Computed values

Mg27Cd8SiTe36 [P-4m2] by HSEsol → ΔH_f -0.9 eV per atom
HfTaC2 [R-3m], tungsten substitutional on tantalum, 1-in-7 replacement by r²SCAN → substitution energy E_sub 1.7 eV
PdSiSe3 [C2/m] by r2SCAN+rVV10 → maximum phonon frequency 467 cm^-1, highest LO phonon frequency at Γ 467 cm^-1, average phonon frequency ⟨ω⟩ 197 cm^-1, Debye temperature from the mean lattice vibrational frequency 377 K, widest phononic band gap 89 cm^-1, vibrational zero-point energy 36.6 meV atom⁻¹
Sr3PBr3 [I4_132] by r2SCAN+rVV10 → ratio of bulk to shear moduli (K/G) 1.56, longitudinal sound velocity v_L 3.37 km s⁻¹, v_t 1.98 km s⁻¹, average sound velocity 2.20 km s⁻¹, θ_D 202 K, minimum phonon thermal conductivity 0.39 W m⁻¹ K⁻¹
Zr3N4 [Pnma] by GGA-PBEsol (remark: without LO-TO splitting) → top zone-centre optical mode 774 cm^-1
TmAuAl [Pnma] by r²SCAN → real permittivity ε′ at 633 nm -0.62, ε_2 at 633 nm 17
NaPu4Br10 [I4/m] by r2SCAN+U → (ρλ)_max (worst transport axis) 187 ×10⁻¹⁶ Ω m², spin polarisation of the current 100 %
Rb3MgBr5 [I4/mcm] by r2SCAN+rVV10 → Mg-site V_zz -0.41 ×10²¹ V/m², (V_xx − V_yy)/V_zz at the Mg site 0.00, modulus of the magnesium nuclear quadrupole coupling e²Qq/h 1.97 MHz, highest pure quadrupole resonance frequency of magnesium 0.591 MHz
Ba2MnSe4 [I4/mmm] by HSE (remark: not the ground state) → total magnetic moment per atom 0.0 μB/atom
vertical Sb2Te3/phosphorene heterostructure of monolayers by HSE06 with r2SCAN's spin-orbit shift → calculated band gap of phosphorene 1.55 eV, calculated band gap of Sb2Te3 0.718 eV
Mg3AgAu12 [P4/mmm] by r²SCAN → CIE L* 85, redness (a*) 8, b* (CIELAB color) 14, chroma (C*_ab) 16
cubic perovskite barium stannate, calculated at 300 K by r²SCAN → third-order force as a percentage of the second-order force for classical thermal displacements 15, percentage of the inverse lifetime of heat-carrying phonons due to four-phonon collisions 12, wave-like tunneling share of κ_L in percent 4
Pnma TiSi(001)/Pnma Cd2GeAs4(100) interface by r2SCAN+rVV10 → shortest interfacial contact distance 2.40 Å, interface dipole potential -0.589 eV
Pd6CuBi [P4/mmm] by r²SCAN → Pd 4d electron count per atom (filled states) 9.4, centre of gravity of the occupied Pd 4d states with respect to the Fermi energy -2.52 eV, Cu 3d electron count per atom (filled states) 9.8, centre of gravity of the occupied Cu 3d states with respect to the Fermi energy -1.92 eV, Bi 6s electron count per atom (filled states) 1.7, centre of gravity of the occupied Bi 6s states with respect to the Fermi energy -11.09 eV
Tl2PbZrS4 [C2/c] by r2SCAN+rVV10 → Tl-site V_zz -6.58 ×10²¹ V/m², (V_xx − V_yy)/V_zz at the Tl site 0.95, Pb-site V_zz 3.91 ×10²¹ V/m², (V_xx − V_yy)/V_zz at the Pb site 0.29, Zr-site V_zz 0.65 ×10²¹ V/m², (V_xx − V_yy)/V_zz at the Zr site 0.06
Na2CdThS4 [P2/m] by r²SCAN → electron effective mass 1.00 m_0